Calculated properties

rMS-RPBEl predicts that Ti4W5 (P-3m1) has a volume of the conventional unit cell (Z = 1) of 143.6 Å³ and a volume per atom of 15.96 Å³.
DFT-r2SCAN predicts that Cs2AuPO4 (C2/m) has a volume of the conventional unit cell (Z = 4) of 721.9 Å³.
DFT-HSE06 gives RuCo2NiRhAl5 (Amm2) (remark: doubtful) a volume of the conventional unit cell (20 atoms) of 246.4 Å³.
DFT-PBEsol predicts that TaNb2O6 (P42/mnm) has a volume of the conventional unit cell (Z = 2) of 211.1 Å³.
MACE-MPA-0+D3(BJ) (machine-learned potential) gives LuAlO3 (R32) a volume of the conventional unit cell (hexagonal axes) of 327.6 Å³ and a number of atoms in the cell of 30.
DFT-r2SCAN gives NaTiO2 (P63/mmc) a volume of the conventional unit cell (Z = 2) of 85.44 Å³.
DFT-r2SCAN gives antifluorite Be2B a volume of the conventional unit cell of 96.50 Å³, a number of formula units Z of 4 and a volume per atom of 8.042 Å³.
r2SCAN+D3 predicts that HoIr2 (Fd-3m) has a volume of the conventional unit cell of 418.1 Å³ and a number of formula units Z of 8.
revPBE gives VCr2Ta3C6 (P3) a volume of the conventional unit cell of 131.3 Å³, a number of atoms in the cell of 12 and a volume per atom of 10.94 Å³.
DFT-PBEsol predicts that cubic perovskite LaAlO3 has a volume of the conventional unit cell of 53.65 Å³, a number of atoms in the cell of 5 and a volume per atom of 10.73 Å³.
revTPSS predicts that RuRh3Pt4 (P4/mmm) has a volume of the conventional unit cell of 116.5 Å³ and a number of atoms in the cell of 8.
DFT-r2SCAN predicts that Be2Zn2SeS3 (C2) has a volume of the conventional unit cell of 280.0 Å³, a number of atoms in the cell of 16 and a volume per atom of 17.50 Å³.
DFT-PBEsol predicts that Ca3Mn2CoRu3P6 (F222) has a volume of the conventional unit cell (Z = 4) of 897.5 Å³ and a volume per atom of 14.96 Å³.
PET-OMAD-S (machine-learned potential) gives CuAl3 (C2/c) a volume of the conventional unit cell (Z = 4) of 235.2 Å³.
rVV10 gives Pb2Sn2Se3Te (Amm2) a volume of the conventional unit cell of 485.0 Å³ and a number of atoms in the cell of 16.
DFT-r2SCAN predicts that TaVS5 (I4mm) has a volume of the conventional unit cell (Z = 2) of 440.3 Å³.